Simulation summary

| Crystal | Symmetry | Theory | Remark | Result |
|---|---|---|---|---|
| cubic Al1 Cs2 H6 Li1 | Fm-3m, #225 | SevenNet-0+D3(BJ) (machine-learned potential) | - | unit cell volume (40 atoms) 585.3 Å³ |
| UCuGa | P63mc | r2SCAN | - | unit cell volume 115.3 Å³; number of atoms in the cell 6 |
| cubic In1 Ni6 Pr12 | Im-3, #204 | r2SCAN | - | unit cell volume 1040 Å³; number of formula units Z 2 |
| spinel ZnCr2S4 | Fd-3m | PBE+U | - | unit cell volume 1033 Å³; number of formula units Z 8; volume per atom 18.44 Å³ |
| monoclinic Fe3 Li3 O8 Sb1 | C2/m, #12 | PBE+U | - | unit cell volume 322.2 Å³; number of atoms in the cell 30; volume per atom 10.74 Å³ |
| orthorhombic B1 Hg2 K1 S2 Se2 | Pmn21, #31 | SevenNet-l3i5 (machine-learned potential) | - | unit cell volume 400.6 Å³; number of formula units Z 2; volume per atom 25.04 Å³ |
| orthorhombic B3 Be2 O7 Rb1 | Pmn21, #31 | r2SCAN | - | unit cell volume (Z = 4) 598.5 Å³ |
| gahnite (Al2ZnO4) | - | LDA | - | unit cell volume 509.7 Å³; number of formula units Z 8 |
| orthorhombic Nb2 Ti1 | Fmmm, #69 | r2SCAN | - | unit cell volume 213.1 Å³; number of atoms in the cell 12 |
| tetragonal As5 Ga4 Sb1 | I-4, #82 | revTPSS | - | volume of the unit cell (20 atoms) 497.7 Å³ |
| HfZr3Si4S4 | I4mm | PBEsol | - | unit cell volume 395.8 Å³; number of formula units Z 2 |
| orthorhombic Mg1 Pd2 Pt2 | Immm, #71 | PBEsol | doubtful: it relaxed to a cell whose proportions differ from the given one's by over 8% | unit-cell volume 149.4 Å³; number of atoms in the cell 10; volume per atom 14.94 Å³ |
| trigonal Al1 Bi1 Cs1 H1 | P3m1, #156 | SevenNet-l3i5 (machine-learned potential) | - | volume of the unit cell 127.2 Å³; number of formula units Z 1; volume per atom 31.79 Å³ |
| orthorhombic Ga1 In3 P1 Sb3 | Amm2, #38 | PBEsol | - | volume of the unit cell 491.6 Å³; number of atoms in the cell 16 |
| monoclinic Cu1 La4 Pd1 Sn8 | Cm, #8 | PBEsol | - | cell volume 729.1 Å³; number of formula units Z 2 |
| chalcopyrite AgAlS2 | - | PBEsol+D3 | - | volume of the unit cell (Z = 4) 327.1 Å³ |